Calculated properties

Mn2NiPd5 (I4/mmm)
functional: DFT-r2SCAN
absorption of a small sphere in water (400 to 700 nm): 14 μm²/μm³
absorption of a small sphere in water (700 to 1350 nm): 5.9 μm²/μm³

MnS2 (Pnnm)
functional: DFT-r2SCAN
absorption of a small sphere in water (400 to 700 nm): 18 μm²/μm³
absorption of a small sphere in water (700 to 1350 nm): 9.5 μm²/μm³

GaMgNi (Imma)
functional: DFT-r2SCAN
absorption of a small sphere in water (400 to 700 nm): 17 μm²/μm³
absorption of a small sphere in water (700 to 1350 nm): 4.6 μm²/μm³

La2P4Rh3Ti (P-4m2)
functional: DFT-r2SCAN
absorption of a small sphere in water (400 to 700 nm): 15 μm²/μm³
absorption of a small sphere in water (700 to 1350 nm): 6.3 μm²/μm³